First-principles data

RhAu3Sb2 [P21/c, no. 14] / r2SCAN+rVV10 / formation enthalpy: -0.20 eV atom⁻¹
Ti3W2O12 [Pbcn, no. 60] / r²SCAN / energy above hull (E_hull): 106 meV per atom / cohesive energy of the solid: 6.51 eV atom⁻¹ / ρ: 4.18 g cm⁻³ / formation energy with SOC: -2.737 eV atom⁻¹
Fe2NiAl [F-43m, no. 216] / r²SCAN / reflectance at 450 nm: 60 % / reflectance at 550 nm: 51 % / reflectance at 633 nm: 56 % / reflectance at 650 nm: 56 %
Mo3B2 [Immm] / r²SCAN (remark: elastically unstable) / C44: -12.3 GPa / C55: 194 GPa / C66: 240 GPa
Ni2Co3Pd [P-6m2, no. 187], -0.5% isotropic strain within the (11-20) plane / r²SCAN / magnetization M: 1.25 μB per atom
CaMn2F6 [I4/mmm, no. 139] / r2SCAN+U / formation enthalpy: -3.36 eV atom⁻¹
Mg6HfO8 [Fm-3m, no. 225] / r²SCAN / formation enthalpy: -3.02 eV atom⁻¹
In4AlP2Sb3 [C2] / PET-OMat-S (machine-learned potential) (remark: without LO-TO splitting) / maximum zone-center phonon frequency (no LO-TO splitting): 254 1/cm
Fe2Pt2O7 [Fd-3m, no. 227] / r2SCAN+U / Fe-projected spin moment magnitude from a calculation with spin-orbit coupling: 4.05 Bohr magnetons
MgMo2C3 [P63/mmc, no. 194] / GGA-PBEsol / volume: 10.4 Å^3/atom
BaSr2In6O12 [P-6, no. 174] / r2SCAN + SOC / r²SCAN energy gap with spin-orbit interaction: 2.59 eV
Ba6RhPdAu2 [R3, no. 146] / r²SCAN / bare plasma frequency ω_pl: 1.95 eV / rms band velocity at the Fermi level: 2.84 ×10⁵ m/s / λ × ρ_0: 40.6 ×10⁻¹⁶ Ω m² / ħω_p,min: 1.88 eV / Drude plasma energy (maximum over directions): 2.09 eV / resistivity × MFP along the best axis: 38.8 ×10⁻¹⁶ Ω m²